Calculated properties

compound; space group; theory; result
Sr4GeSeTe4; R3m; MACE-MPA-0 (machine-learned potential); "cell volume (hexagonal axes) 1035 Å³; number of formula units Z 3"
Cd3SbI3; Pm; PET-OMat-S (machine-learned potential); "cell volume (7 atoms) 306.6 Å³; volume per atom 43.80 Å³"
intermetallic Pt3Ag; R-3m; PET-OMat-S (machine-learned potential); "cell volume (hexagonal axes) 191.7 Å³; number of atoms in the cell 12"
Ir3Si (iridium silicide); I4/mcm; HSE06; "cell volume 216.4 Å³; number of formula units Z 4"
intermetallic PdCuPtSn; F-43m; PBE; "cell volume 255.9 Å³; number of formula units Z 4"
intermetallic Ta11Nb2Cr6Fe7; R-3m; PBE; cell volume (hexagonal axes, 78 atoms) 1151 Å³
LiPbYS3 (lithium lead yttrium sulfide); C2/m; r2SCAN; "cell volume 540.0 Å³; number of formula units Z 4"
Ag2ZnGeSe3Te; Amm2; PET-OMAD-S (machine-learned potential); "cell volume 819.3 Å³; number of atoms in the cell 32"
Ba2AuP (barium gold phosphide); Fm-3m; r2SCAN+D3(BJ)-ATM+SOC; "cell volume (16 atoms) 480.4 Å³; volume per atom 30.03 Å³"
V5Ni; Cmmm; r2SCAN; "cell volume 153.0 Å³; number of formula units Z 2"
CoPTe; Pbca; r2SCAN+rVV10; "cell volume 400.8 Å³; number of formula units Z 8"
Ba2CaWS6 (barium calcium tungsten sulfide); I4/m; PBEsol; cell volume (Z = 2) 483.4 Å³
intermetallic ScRuIn5; P4/mmm; PBEsol; cell volume (Z = 1) 149.5 Å³
Ga4AlSb5; Imm2; WC; cell volume (20 atoms) 573.1 Å³
Mg6SeTe5; Cmmm; PBEsol; "cell volume 597.3 Å³; number of formula units Z 2"
TlOsS2O8; C2/m; r2SCAN; "cell volume 347.3 Å³; number of formula units Z 2"
Li6Ac2As3P; Cm; PBEsol; "cell volume 468.4 Å³; number of formula units Z 2"
Ga2GeTe; I-42d; PET-MAD-S 1.6 (machine-learned potential); cell volume (16 atoms) 422.5 Å³
CuCd2Zn3O6 (copper cadmium zinc oxide); R3; PBEsol; "cell volume (hexagonal axes) 467.1 Å³; number of atoms in the cell 36"
Bi16Cu4Ni14Mg5Li6; R-3m; r2SCAN+rVV10; "cell volume (hexagonal axes) 2566 Å³; number of atoms in the cell 135"
In5NP2As2; R3m; PBE; "cell volume (hexagonal axes) 764.8 Å³; number of atoms in the cell 30; volume per atom 25.49 Å³"
YAlPb; Cmcm; PBEsol; "cell volume 288.7 Å³; number of atoms in the cell 12"
intermetallic HfPd3Zn2; P4/mmm; r2SCAN+D3(BJ); "cell volume (6 atoms) 91.52 Å³; volume per atom 15.25 Å³"
KNbO3; R3m; r2SCAN; cell volume (hexagonal axes, 15 atoms) 416.4 Å³